Simulation summary

- CoNi3 (No. 123): PET-OMat-S (machine-learned potential) unit cell volume 43.09 Å³, number of formula units Z 1
- La6AsP3Se2 (C2): DFT (PBEsol) unit-cell volume 652.3 Å³, number of atoms in the cell 24
- V2Mo6Al (No. 12): DFT (r2SCAN) volume of the conventional unit cell 269.8 Å³, number of atoms in the cell 18
- InBSb2 (No. 115): PET-OMAD-S (machine-learned potential) volume of the conventional unit cell (Z = 1) 100.9 Å³
- Pt6Ag3AuCu4 (No. 1): DFT (PBEsol) cell volume (Z = 1) 202.9 Å³, volume per atom 14.50 Å³
- AcIn3 (No. 221): DFT (PBEsol) unit cell volume 113.2 Å³, number of atoms in the cell 4, volume per atom 28.30 Å³
- rutile SnO2 (P42/mnm): DFT (r2SCAN) cell volume V (6 atoms) 72.87 Å³
- FrNa2AsSe4 (No. 121): PET-MAD-S 1.6 (machine-learned potential) cell volume 536.6 Å³, number of formula units Z 2, volume per atom 33.54 Å³
- γ-titanium aluminide (No. 123): DFT (r2SCAN) unit cell volume 32.12 Å³, number of formula units Z 1
- Ni2GaS4 (No. 227): optB86b-vdW volume of the conventional unit cell 924.9 Å³, number of formula units Z 8
- triiron nitride (No. 182): SevenNet-l3i5 (machine-learned potential) unit-cell volume 81.16 Å³, number of atoms in the cell 8
- 3R-tantalum carbosulfide (No. 166): rVV10 volume of the unit cell (hexagonal axes) 245.1 Å³, number of formula units Z 3
- ScInTe2H2 (No. 25): DFT (LDA) conventional cell volume (6 atoms) 111.2 Å³
- HoPdCu4 (Cmmm): DFT (r2SCAN) volume of the unit cell 178.8 Å³, number of formula units Z 2, volume per atom 14.90 Å³
- TaAl (No. 194): EAM (force field) (remark: doubtful: it relaxed to a cell whose proportions differ from the given one's by over 8%) conventional cell volume (Z = 2) 70.28 Å³
- BaGa2GeS6 (P1): r²SCAN+rVV10 unit cell volume 230.7 Å³, number of formula units Z 1
- PtPb (No. 194): DFT (r2SCAN) cell volume V (Z = 2) 89.28 Å³
- ScGaO3 (No. 161): MACE-MPA-0 (machine-learned potential) conventional cell volume (hexagonal axes) 328.6 Å³, number of formula units Z 6
- MgCdZn2Te4 (No. 119): MACE-MPA-0 (machine-learned potential) cell volume 418.4 Å³, number of formula units Z 2
- LuTl3 (No. 221): DFT (PBE) unit cell volume (4 atoms) 107.6 Å³
- SnMoO2 (No. 12): DFT (r2SCAN) cell volume V 117.2 Å³, number of formula units Z 2
- Ta3B8 (No. 69): DFT (r2SCAN) conventional cell volume (Z = 4) 421.1 Å³
- Hf2S (P63/mmc): DFT (PBE) unit cell volume 116.8 Å³, number of formula units Z 2
- TiNb12Al3 (No. 47): DFT (r2SCAN) cell volume V 280.5 Å³, number of formula units Z 1